Calculated properties

LDA gives AuSe in I4/m, No. 87 a conventional cell volume (16 atoms) of 362.1 Å³.